Calculated properties

formula  space group  method  mean electron effective mass [electron masses]
cubic lithium scandium carbide (LiScC)  F4̄3m  LDA  0.78
tetragonal intermetallic Hf₃Ni₄Bi₄  I4̄2m  r2SCAN  0.38